DFT results

[r²SCAN] LiCN (lithium cyanide) (Pnma): volume of the conventional unit cell (12 atoms) = 209.5 Å³
[PBEsol] Au1 C2 K1 (P4/mmm): unit cell volume = 92.67 Å³, number of formula units Z = 1
[MS2] beta-germanium nitride (P6_3/m): volume of the unit cell (Z = 2) = 173.2 Å³
[r²SCAN] Ge6 La2 Mn6 Sr1 (I4/mmm): unit-cell volume (Z = 2) = 597.3 Å³
[LDA] diamond cubic Si (Fd-3m): cell volume V (8 atoms) = 156.6 Å³
[r²SCAN] ε-Ag3Sn (Pmmn): volume of the conventional unit cell (8 atoms) = 150.5 Å³
[r²SCAN] Ni2FeS3 (P63/mcm): volume of the conventional unit cell (12 atoms) = 174.6 Å³
[PBE] Ag2 In1 (P6_3/mmc): unit cell volume (6 atoms) = 118.6 Å³, volume per atom = 19.77 Å³
[PBE+D3] AgCuIn2S4 (I-4): volume of the unit cell = 363.8 Å³, number of atoms in the cell = 16
[PET-MAD-S 1.6 (machine-learned potential)] S8 Ti1 W1 Zr2 (C2/m): unit cell volume (24 atoms) = 508.7 Å³, volume per atom = 21.19 Å³
[PBE] Ge1 Hf3 O8 (P4/mmm): unit cell volume = 127.2 Å³, number of formula units Z = 1
[PET-OMat-S (machine-learned potential)] C40 tantalum disilicide (P6_422): cell volume (9 atoms) = 132.3 Å³, volume per atom = 14.70 Å³